Computed values

| Crystal | Space group | Theory | Result |
|---|---|---|---|
| Ta3FeRh2 | P4/mmm | DFT-PBEsol | unit-cell volume 89.05 Å³; number of formula units Z 1; volume per atom 14.84 Å³ |
| Co4PdPt3 | I4/mmm | DFT-PBEsol | unit-cell volume 206.0 Å³; number of formula units Z 2 |
| Mg<sub>2</sub>SrBaSiGe | Imm2 | DFT-r2SCAN | unit-cell volume 657.1 Å³; number of formula units Z 4 |
| molybdenum cadmium indium fluoride MoCdInF<sub>6</sub> | P312 | DFT-r2SCAN | unit-cell volume 163.5 Å³; number of atoms in the cell 9 |
| titanium molybdenum telluride TiMo<sub>3</sub>Te<sub>8</sub> | P-6m2 | DFT (LDA) | unit-cell volume (12 atoms) 296.8 Å³ |
| zirconium molybdenum oxide ZrMoO<sub>5</sub> | C2/c | DFT-r2SCAN | unit-cell volume (28 atoms) 461.7 Å³ |
| SrPt3Sb | P4mm | DFT-PBE | unit-cell volume (5 atoms) 108.7 Å³ |
| strontium vanadium oxide SrV<sub>3</sub>O<sub>9</sub> | C222<sub>1</sub> | DFT-r2SCAN | unit-cell volume (52 atoms) 882.4 Å³ |